First-principles data

formula & space group & theory & result \\
\hline
Ti$_2$CoZn$_2$ & I4/mmm & r2SCAN & Ti-3d N(E$_F$) per eV per Ti atom 1.10; Co-3d N(E$_F$) per eV per Co atom 0.35; Zn-3d N(E$_F$) per eV per Zn atom 0.014 \\
Fe$_4$ZnGaC$_2$ & P$\bar{6}$m2 & r2SCAN & Fe-3d N(E$_F$) per eV per Fe atom 0.28; Zn-3d N(E$_F$) per eV per Zn atom 0.003; Ga-4s N(E$_F$) per eV per Ga atom 0.004; Ga-4p N(E$_F$) per eV per Ga atom 0.043; C-2p N(E$_F$) per eV per C atom 0.023 \\
Pu$_2$Au$_3$Al$_4$Si$_2$ & Cmmm & r2SCAN & Pu-6d N(E$_F$) per eV per Pu atom 0.46; Pu-5f N(E$_F$) per eV per Pu atom 2.36; Au-5d N(E$_F$) per eV per Au atom 0.065; Al-3p N(E$_F$) per eV per Al atom 0.28; Si-3p N(E$_F$) per eV per Si atom 0.17 \\
Pd5Cu7 & C2/m & r2SCAN & Pd-4d N(E$_F$) per eV per Pd atom 0.31; Cu-3d N(E$_F$) per eV per Cu atom 0.11 \\
HfPdSi & Pnma & r2SCAN & Hf-5d N(E$_F$) per eV per Hf atom 0.10; Pd-4d N(E$_F$) per eV per Pd atom 0.031; Si-3p N(E$_F$) per eV per Si atom 0.027 \\
SrInGa$_2$ & Pnma & r2SCAN & Sr-4d N(E$_F$) per eV per Sr atom 0.30; In-5s N(E$_F$) per eV per In atom 0.030; In-5p N(E$_F$) per eV per In atom 0.21; Ga-4s N(E$_F$) per eV per Ga atom 0.023; Ga-4p N(E$_F$) per eV per Ga atom 0.32 \\
Ti$_6$BTe$_2$ & P$\bar{6}$2m & r2SCAN & Ti-3d N(E$_F$) per eV per Ti atom 1.48; B-2p N(E$_F$) per eV per B atom 0.15; Te-5s N(E$_F$) per eV per Te atom 0.009; Te-5p N(E$_F$) per eV per Te atom 0.070 \\
SrMnAgP & P4/nmm & r2SCAN & Sr-4d N(E$_F$) per eV per Sr atom 0.33; Mn-3d N(E$_F$) per eV per Mn atom 0.65; Ag-4d N(E$_F$) per eV per Ag atom 0.020; P-3p N(E$_F$) per eV per P atom 0.036 \\
CaIr$_4$Bi$_{12}$ & Im$\bar{3}$ & r2SCAN+rVV10 & Ca-3d N(E$_F$) per eV per Ca atom 0.13; Ir-5d N(E$_F$) per eV per Ir atom 0.34; Bi-6s N(E$_F$) per eV per Bi atom 0.044; Bi-6p N(E$_F$) per eV per Bi atom 0.17 \\
Sc$_2$MgSn$_2$ & P4/mbm & r2SCAN & Sc-3d N(E$_F$) per eV per Sc atom 0.66; Sn-5s N(E$_F$) per eV per Sn atom 0.005; Sn-5p N(E$_F$) per eV per Sn atom 0.16 \\
Sc$_6$InAl$_3$ & P2$_1$/m & r2SCAN & Sc-3d N(E$_F$) per eV per Sc atom 0.95; In-5s N(E$_F$) per eV per In atom 0.014; In-5p N(E$_F$) per eV per In atom 0.19; Al-3p N(E$_F$) per eV per Al atom 0.23 \\
Sr$_5$Zn$_2$Bi$_5$ & C2/m & r2SCAN+rVV10 & Sr-4d N(E$_F$) per eV per Sr atom 0.33; Zn-3d N(E$_F$) per eV per Zn atom 0.004; Bi-6s N(E$_F$) per eV per Bi atom 0.022; Bi-6p N(E$_F$) per eV per Bi atom 0.17 \\
Ba$_2$Sr$_5$Zn & Pbam & r2SCAN & Ba-5d N(E$_F$) per eV per Ba atom 0.86; Sr-4d N(E$_F$) per eV per Sr atom 0.62; Zn-3d N(E$_F$) per eV per Zn atom 0.006 \\
Hf$_3$Co$_4$Si$_4$ & Immm & r2SCAN & Hf-5d N(E$_F$) per eV per Hf atom 0.42; Co-3d N(E$_F$) per eV per Co atom 0.66; Si-3p N(E$_F$) per eV per Si atom 0.16 \\
YGeBi & Cmcm & r2SCAN+rVV10 & Y-4d N(E$_F$) per eV per Y atom 0.39; Ge-4s N(E$_F$) per eV per Ge atom 0.016; Ge-4p N(E$_F$) per eV per Ge atom 0.18; Bi-6s N(E$_F$) per eV per Bi atom 0.043; Bi-6p N(E$_F$) per eV per Bi atom 0.26 \\
Ni8SiB2 & C2/m & r2SCAN & Ni-3d N(E$_F$) per eV per Ni atom 0.61; Si-3p N(E$_F$) per eV per Si atom 0.24; B-2p N(E$_F$) per eV per B atom 0.20 \\
Sc$_2$Au$_3$Zn & P$\bar{3}$m1 & r2SCAN & Sc-3d N(E$_F$) per eV per Sc atom 0.81; Au-5d N(E$_F$) per eV per Au atom 0.075; Zn-3d N(E$_F$) per eV per Zn atom 0.006 \\
TiNb$_3$Cr$_8$ & P3m1 & r2SCAN & Ti-3d N(E$_F$) per eV per Ti atom 0.40; Nb-4d N(E$_F$) per eV per Nb atom 0.42; Cr-3d N(E$_F$) per eV per Cr atom 0.66 \\
HfPd$_5$P & P4/mmm & r2SCAN & Hf-5d N(E$_F$) per eV per Hf atom 0.43; Pd-4d N(E$_F$) per eV per Pd atom 0.24; P-3p N(E$_F$) per eV per P atom 0.54 \\
Ti$_4$Nb$_2$Al$_3$C$_3$ & C2/c & r2SCAN & Ti-3d N(E$_F$) per eV per Ti atom 0.66; Nb-4d N(E$_F$) per eV per Nb atom 0.61; Al-3p N(E$_F$) per eV per Al atom 0.13; C-2p N(E$_F$) per eV per C atom 0.033 \\
La$_5$Ru$_2$Sn & I4/mcm & r2SCAN & La-5d N(E$_F$) per eV per La atom 1.06; La-4f N(E$_F$) per eV per La atom 0.11; Ru-4d N(E$_F$) per eV per Ru atom 0.44; Sn-5s N(E$_F$) per eV per Sn atom 0.029; Sn-5p N(E$_F$) per eV per Sn atom 0.40 \\
TaMnFeIr & F$\bar{4}$3m & r2SCAN & Ta-5d N(E$_F$) per eV per Ta atom 0.29; Mn-3d N(E$_F$) per eV per Mn atom 0.12; Fe-3d N(E$_F$) per eV per Fe atom 0.27; Ir-5d N(E$_F$) per eV per Ir atom 0.16 \\
WMnFe & Imma & r2SCAN & W-5d N(E$_F$) per eV per W atom 0.84; Mn-3d N(E$_F$) per eV per Mn atom 0.78; Fe-3d N(E$_F$) per eV per Fe atom 0.75 \\
CaLaNi$_8$B$_2$ & P6/mmm & r2SCAN & Ca-3d N(E$_F$) per eV per Ca atom 0.092; La-5d N(E$_F$) per eV per La atom 0.18; La-4f N(E$_F$) per eV per La atom 0.036; Ni-3d N(E$_F$) per eV per Ni atom 0.29; B-2p N(E$_F$) per eV per B atom 0.15 \\